1. anatase-type TaON, temperature: 300: Boltzmann equation in PET-MAD, on a structure that the potential relaxed and DFT didn't mean lattice thermal conductivity κ_L at room temperature (BTE, machine learning potential) 8.02 W/m-K, largest principal value of the lattice thermal conductivity tensor at room temperature (machine learning interatomic potential, phonon BTE) 10.48 W/m-K, lowest principal lattice thermal conductivity (LTC) at room temperature from a phonon BTE calculation with a machine learning potential (MLP) 3.10 W/m-K, ratio of largest to smallest principal lattice thermal conductivity at room temperature from the phonon Boltzmann equation with a machine-learnt potential 3.38, MLIP-BTE average κ_lat at room temperature with no isotope scattering 8.02 W/m-K, mean relative phonon linewidth at room temperature (BTE, machine-learning potential) 3.5 %
2. tetragonal NbO2Br (No. 129): r²SCAN+rVV10 (remark: or more) electron effective mass in the heaviest direction 50 m₀, largest principal effective mass of holes 50 m₀
3. trigonal NaSiC2 (No. 164): r2SCAN meta-GGA D_calc 1.76 g/cm^3, energy relative to competing phases 488 meV atom⁻¹, atomization energy per atom 4.91 eV per atom
4. tetragonal NaInS2 (No. 141): DFT (PBE) ΔE_f -0.83 eV per atom